First-principles data

chondrodite (F2Mg5O8Si2); r²SCAN; EFG tensor eigenvalue V_zz for Si: -1.91 ×10²¹ V/m²; EFG asymmetry parameter η at the Si site: 0.22; EFG tensor eigenvalue V_zz for F: -4.70 ×10²¹ V/m²; EFG asymmetry parameter η at the F site: 0.70
CNiSc2Zn (No. 123); r²SCAN; EFG tensor eigenvalue V_zz for Sc: -8.45 ×10²¹ V/m²; EFG asymmetry parameter η at the Sc site: 0.28; magnitude of the Sc quadrupole coupling constant: 45.0 MHz; highest Sc NQR frequency: 9.56 MHz; EFG tensor eigenvalue V_zz for Ni: -4.87 ×10²¹ V/m²; EFG asymmetry parameter η at the Ni site: 0.00